Calculated properties

| crystal | symmetry | theory | conventional cell volume (Z = 1) [Å³] |
|---|---|---|---|
| cubic intermetallic RhAg | Pm3̄m | MACE-MPA-0 (machine-learned potential) | 32.56 |